DFT results

## Ti5AlC2 (P-6m2)
r²SCAN results
unit cell volume (8 atoms): 112.4 Å³

## Y3PTe2 (P-3m1)
vdW-DF3-opt2 results
unit cell volume: 158.8 Å³
number of atoms in the cell: 6

## Sn3Ge5 (P3m1)
SevenNet-l3i5 (machine-learned potential) results
unit cell volume: 224.9 Å³
number of formula units Z: 1

## HgMgSeTe (R3m)
PET-MAD-S 1.6 (machine-learned potential) results
unit cell volume (hexagonal axes): 373.4 Å³
number of formula units Z: 3

## SnSb7 (R-3)
GGA-PBE results
unit cell volume (hexagonal axes, Z = 3): 733.2 Å³

## MgBeSi2P4 (I-4)
SCAN results
unit cell volume (Z = 2): 297.9 Å³
volume per atom: 18.62 Å³

## TlFeF4 (P-62m)
r2SCAN+U+rVV10 results
unit cell volume (Z = 3): 283.1 Å³
volume per atom: 15.73 Å³

## ScAs (F-43m)
PET-MAD-S 1.6+D3(BJ) (machine-learned potential) results
unit cell volume (Z = 4): 219.9 Å³

## Lu4Ta12O35S (P1)
r2SCANh results
unit cell volume (Z = 1): 637.5 Å³

## La2PbBr (R-3m)
GGA-PBE results
unit cell volume (hexagonal axes, 12 atoms): 402.2 Å³

## Rb2TeCl4Br2 (I4/mmm)
r²SCAN results
unit cell volume: 577.6 Å³
number of formula units Z: 2

## Sc4HfSiO4(AsO4)4 (I41/a)
r²SCAN results
unit cell volume: 1366 Å³
number of atoms in the cell: 120

## CsNa2As (Fm-3m)
GGA-PBEsol results
unit cell volume: 450.3 Å³
number of atoms in the cell: 16
volume per atom: 28.15 Å³

## Ta3Nb2Au (P4/mmm)
r²SCAN results
unit cell volume (6 atoms): 107.2 Å³
volume per atom: 17.87 Å³

## HfZr2N4 (I-42d)
r²SCAN results
unit cell volume (28 atoms): 308.0 Å³

## WMoS2Te2 (P-6m2)
rVV10 results
unit cell volume: 133.8 Å³
number of formula units Z: 1